DFT results

* orthorhombic La2CaN2 (#71): r²SCAN electrons outside the atoms per formula unit 0.33
* hexagonal Zr3Y (#187): r²SCAN electrons outside the atoms per formula unit 0.23